- CsTmCoS3 (Cmcm): r²SCAN+rVV10 RMS atomic displacement (Co, a axis, 298 K) 0.092 angstrom, root mean square displacement (RMSD) of Co along the crystallographic b axis at 298 K 0.116 angstrom, root mean square atomic displacement (Co, ∥ c, 298 K) 0.093 angstrom, RMS atomic displacement (S, a axis, 298 K) 0.094 angstrom, root mean square displacement (RMSD) of S along the crystallographic b axis at 298 K 0.105 angstrom, root mean square atomic displacement (S, ∥ c, 298 K) 0.097 angstrom